DFT results

We ran r2SCAN on Sn2TaTi2C2 (space group R-3m) and found that its unit cell volume (hexagonal axes) is 316.5 Å³ and its number of atoms in the cell is 21.
We ran SOGGA on RuNi3Sr2Ge4 (space group C222) and found that its unit cell volume is 348.6 Å³ and its number of formula units Z is 2.
We ran revTPSS on TlAl2CAs (space group P4mm) and found that its unit cell volume is 102.5 Å³ and its number of atoms in the cell is 5.
We ran rMS-RPBEl on AlInPdBa (space group R3m) and found that its unit cell volume (hexagonal axes) is 330.5 Å³ and its number of atoms in the cell is 12.
We ran r2SCAN on IrCuO2 (space group C2/m) and found that its unit cell volume is 1055 Å³ and its number of formula units Z is 24.
We ran mBEEF on calcium metatantalate (space group P4/mmm) and found that its unit cell volume is 120.2 Å³ and its number of atoms in the cell is 9.
We ran LDA on CIN (space group R3m) and found that its unit cell volume (hexagonal axes) is 204.2 Å³ and its number of atoms in the cell is 9.
When La2YBiTe2 (space group Imm2) is calculated with HSE12, the unit cell volume (12 atoms) is 395.5 Å³.